Calculated properties

With DFT (PBEsol), we obtain for gamma-TiCu a cell volume V (4 atoms) of 55.31 Å³ and a volume per atom of 13.83 Å³.

With PET-OMat-S (machine-learned potential), we obtain for Pb7Sn3 in #12 a cell volume V (Z = 2) of 617.8 Å³.

Calculations on CsLiSbCl6 in #149 with r2SCAN+rVV10 yield a cell volume V (Z = 1) of 288.4 Å³.

With GFN1-xTB (tight binding), we obtain for AlB4As3P2 in #42 (remark: doubtful: it relaxed to a cell whose proportions differ from the given one's by over 8%) a cell volume V (40 atoms) of 727.0 Å³ and a volume per atom of 18.17 Å³.

Calculations on La6BiSb2As3 in #12 with r2SCAN+rVV10 yield a cell volume V of 774.2 Å³ and a number of atoms in the cell of 24.

Calculations on Pd5HgAs in P4/mmm with r2SCAN meta-GGA yield a cell volume V (Z = 1) of 114.1 Å³.

Calculations on Ba11Gd4O17 in #166 with r2SCAN meta-GGA yield a cell volume V (hexagonal axes, 96 atoms) of 1812 Å³.

Calculations on YInAlGaO6 in #146 with PET-OMat-S (machine-learned potential) yield a cell volume V (hexagonal axes, 30 atoms) of 332.6 Å³.

Calculations on Ag2GaAlO4 in #187 with DFT (PBE) yield a cell volume V of 191.3 Å³ and a number of formula units Z of 2.

With DFT (PBEsol), we obtain for α-tantalum metal a cell volume V of 35.44 Å³, a number of atoms in the cell of 2 and a volume per atom of 17.72 Å³.

Calculations on BiMgRh2O6 in R3 with r2SCAN meta-GGA yield a cell volume V (hexagonal axes, 30 atoms) of 342.6 Å³ and a volume per atom of 11.42 Å³.

With r2SCAN meta-GGA, we obtain for Ti3B2 in #31 a cell volume V (80 atoms) of 956.8 Å³ and a volume per atom of 11.96 Å³.